Computed values

Compound, Space group, Theory, Result
tetragonal Mg2 Pd8 Zn1, P4/mmm, DFT-r2SCAN, N_4d(E_F) of Pd in states/(eV·Pd atom) 0.92; N_3d(E_F) of Zn in states/(eV·Zn atom) 0.005
Y8Ge3AsTe3, R-3m, r2SCAN+rVV10, N_4d(E_F) of Y in states/(eV·Y atom) 0.45; N_4s(E_F) of Ge in states/(eV·Ge atom) 0.002; N_4p(E_F) of Ge in states/(eV·Ge atom) 0.089; N_4s(E_F) of As in states/(eV·As atom) 0.005; N_4p(E_F) of As in states/(eV·As atom) 0.011; N_5s(E_F) of Te in states/(eV·Te atom) 0.002
tetragonal Cu1 Ru1 Sc2, P4/mmm, DFT-r2SCAN, N_3d(E_F) of Sc in states/(eV·Sc atom) 0.50; N_4d(E_F) of Ru in states/(eV·Ru atom) 0.30; N_3d(E_F) of Cu in states/(eV·Cu atom) 0.12
AuBi2Se, R-3m, r2SCAN+rVV10, N_5d(E_F) of Au in states/(eV·Au atom) 0.073; N_6s(E_F) of Bi in states/(eV·Bi atom) 0.021; N_6p(E_F) of Bi in states/(eV·Bi atom) 0.59; N_4p(E_F) of Se in states/(eV·Se atom) 0.38
LaRhAuGe2, P4/nmm, DFT-r2SCAN, N_5d(E_F) of La in states/(eV·La atom) 0.61; N_4f(E_F) of La in states/(eV·La atom) 0.094; N_4d(E_F) of Rh in states/(eV·Rh atom) 0.44; N_5d(E_F) of Au in states/(eV·Au atom) 0.10; N_4s(E_F) of Ge in states/(eV·Ge atom) 0.031; N_4p(E_F) of Ge in states/(eV·Ge atom) 0.40
tetragonal Ag1 Cu1 Se4 Tl2, I-4, r2SCAN+rVV10, N_6s(E_F) of Tl in states/(eV·Tl atom) 0.00; N_6p(E_F) of Tl in states/(eV·Tl atom) 0.001; N_4d(E_F) of Ag in states/(eV·Ag atom) 0.009; N_3d(E_F) of Cu in states/(eV·Cu atom) 0.028; N_4p(E_F) of Se in states/(eV·Se atom) 0.018
CuAg2Au, I4/mmm, DFT-r2SCAN, N_3d(E_F) of Cu in states/(eV·Cu atom) 0.094; N_4d(E_F) of Ag in states/(eV·Ag atom) 0.044; N_5d(E_F) of Au in states/(eV·Au atom) 0.068
tetragonal As2 Pd2 Sr1, I4/mmm, DFT-r2SCAN, N_4d(E_F) of Sr in states/(eV·Sr atom) 0.17; N_4d(E_F) of Pd in states/(eV·Pd atom) 0.22; N_4s(E_F) of As in states/(eV·As atom) 0.041; N_4p(E_F) of As in states/(eV·As atom) 0.33
monoclinic La6 Pd1 Se5, C2/m, r2SCAN+rVV10, N_5d(E_F) of La in states/(eV·La atom) 0.68; N_4f(E_F) of La in states/(eV·La atom) 0.094; N_4d(E_F) of Pd in states/(eV·Pd atom) 0.053; N_4p(E_F) of Se in states/(eV·Se atom) 0.049
rhombohedral Bi2 Pd1 Pt2, R-3m, DFT-r2SCAN, N_4d(E_F) of Pd in states/(eV·Pd atom) 0.21; N_5d(E_F) of Pt in states/(eV·Pt atom) 0.26; N_6s(E_F) of Bi in states/(eV·Bi atom) 0.040; N_6p(E_F) of Bi in states/(eV·Bi atom) 0.43
cubic Gd1 Zn1, Pm-3m, DFT-r2SCAN, N_5d(E_F) of Gd in states/(eV·Gd atom) 0.86; N_4f(E_F) of Gd in states/(eV·Gd atom) 0.043; N_3d(E_F) of Zn in states/(eV·Zn atom) 0.008
monoclinic In2 Pt4 Sr3, C2/m, DFT-r2SCAN, N_4d(E_F) of Sr in states/(eV·Sr atom) 0.33; N_5d(E_F) of Pt in states/(eV·Pt atom) 0.25; N_5s(E_F) of In in states/(eV·In atom) 0.070; N_5p(E_F) of In in states/(eV·In atom) 0.68